DFT results

Crystal  Space group  Method  Volume of the unit cell (Z = 1) [Å³]  Volume per atom [Å³]
hexagonal TaMo$_2$AlB$_8$  P6/mmm  DFT-PBEsol  104.9  8.741